Within DFT-r2SCAN, monoclinic K₄AmNb₅O₁₅ (C2/m, no. 12) is found to have an abs(m_spin) on Am (SOC) of 6.01 Bohr magnetons and a total spin magnetization with SOC of 6.38 μB per formula unit.
Within r²SCAN+U, monoclinic LiNpMo₂O₈ (C2, no. 5) is found to have an abs(m_spin) on Np (SOC) of 3.29 Bohr magnetons and a total spin magnetization with SOC of 3.88 μB per formula unit.
Within r²SCAN+rVV10, rhombohedral Tl₃Pu₃HfTe₈ (R3̄m, no. 166) is found to have an abs(m_spin) on Pu (SOC) of 4.80 Bohr magnetons.
Within DFT-r2SCAN, monoclinic Ni₃Rh₃Ir₂ (C2/m, no. 12) is found to have an abs(m_spin) on Ir (SOC) of 0.22 Bohr magnetons and a total spin magnetization with SOC of 3.57 μB per formula unit.
Within r²SCAN+rVV10, orthorhombic PuICl₂ (Cmcm, no. 63) is found to have an abs(m_spin) on Pu (SOC) of 4.62 Bohr magnetons and a total spin magnetization with SOC of 4.85 μB per formula unit.
monoclinic Y₅NpN₆ (C2/m, no. 12) was studied in DFT-r2SCAN, where its abs(m_spin) on Np (SOC) equals 2.47 Bohr magnetons.
cubic NbCo₄Ir (F4̄3m, no. 216) was studied in DFT-r2SCAN, where its abs(m_spin) on Nb (SOC) equals 0.35 Bohr magnetons, its abs(m_spin) on Co (SOC) equals 1.94 Bohr magnetons, its abs(m_spin) on Ir (SOC) equals 0.50 Bohr magnetons and its total spin magnetization with SOC equals 7.35 μB per formula unit.
cubic Fr₂LiEuI₆ (Fm3̄m, no. 225) was studied in r²SCAN+rVV10, where its abs(m_spin) on Eu (SOC) equals 6.45 Bohr magnetons and its total spin magnetization with SOC equals 6.15 μB per formula unit.
Within r²SCAN+rVV10, orthorhombic NaMnPaSe₄ (Imma, no. 74) is found to have an abs(m_spin) on Mn (SOC) of 4.34 Bohr magnetons.
Within r²SCAN+rVV10, trigonal NaScPuCl₆ (P3̄1c, no. 163) is found to have an abs(m_spin) on Sc (SOC) of 0.30 Bohr magnetons, an abs(m_spin) on Pu (SOC) of 4.93 Bohr magnetons and a total spin magnetization with SOC of 5.86 μB per formula unit.
Within DFT-r2SCAN, orthorhombic W₂MoMnB₄ (Pmm2, no. 25) is found to have an abs(m_spin) on Mn (SOC) of 2.50 Bohr magnetons and a total spin magnetization with SOC of 2.61 μB per formula unit.
Within r²SCAN+rVV10, rhombohedral Rb₃CrNp₃Se₈ (R3̄m, no. 166) is found to have an abs(m_spin) on Cr (SOC) of 3.21 Bohr magnetons, an abs(m_spin) on Np (SOC) of 3.34 Bohr magnetons and a total spin magnetization with SOC of 13.61 μB per formula unit.
Within DFT-r2SCAN, tetragonal VSn₂ (I4/mcm, no. 140) is found to have an abs(m_spin) on V (SOC) of 2.08 Bohr magnetons.
Within r²SCAN+rVV10, monoclinic Pd₂CrTe₆ (C2/m, no. 12) is found to have an abs(m_spin) on Cr (SOC) of 3.04 Bohr magnetons and a total spin magnetization with SOC of 2.84 μB per formula unit.
LiTl2PdF6 (I4/mmm) was studied in DFT-r2SCAN, where its abs(m_spin) on Pd (SOC) equals 0.60 Bohr magnetons.
Within r²SCAN+rVV10, tetragonal PaInBi₂ (P4/mmm, no. 123) is found to have an abs(m_spin) on Pa (SOC) of 0.77 Bohr magnetons.
tetragonal Li₂YbTa₂O₇ (I4/mmm, no. 139) was studied in DFT-r2SCAN, where its abs(m_spin) on Yb (SOC) equals 0.08 Bohr magnetons and its total spin magnetization with SOC equals 0.08 μB per formula unit.
monoclinic Ba₂USbSe₆ (P2₁/c, no. 14) was studied in r²SCAN+rVV10, where its abs(m_spin) on U (SOC) equals 1.27 Bohr magnetons.
Within DFT-r2SCAN, monoclinic IrV₂Te₆ (C2/m, no. 12) is found to have an abs(m_spin) on V (SOC) of 1.92 Bohr magnetons.
Within DFT-r2SCAN, CeAuCd (P-62m) is found to have an abs(m_spin) on Ce (SOC) of 0.94 Bohr magnetons and a total spin magnetization with SOC of 1.04 μB per formula unit.
monoclinic FrNp₂O₇ (P2/m, no. 10) was studied in DFT-r2SCAN, where its abs(m_spin) on Np (SOC) equals 0.38 Bohr magnetons.
tetragonal CsRbPaO₄ (I4mm, no. 107) was studied in DFT-r2SCAN, where its abs(m_spin) on O (SOC) equals 0.00 Bohr magnetons.
Within DFT-r2SCAN, monoclinic Ce₂UTaN₆ (P2₁/c, no. 14) is found to have an abs(m_spin) on Ce (SOC) of 0.43 Bohr magnetons and a total spin magnetization with SOC of 0.96 μB per formula unit.
Within r²SCAN+rVV10, K2Cu2UTe4 (C2/m) is found to have an abs(m_spin) on U (SOC) of 2.07 Bohr magnetons.